r2SCAN predicts that tetragonal BaCoIrAs2 (space group I-4m2) has a DOS(E_F) (with SOC) of 0.55 per eV per atom.
r2SCAN predicts that TaMn4Pt (space group F-43m) has a DOS(E_F) (with SOC) of 0.85 per eV per atom and a cohesive energy per atom with spin-orbit coupling (SOC) of 4.41 eV/atom.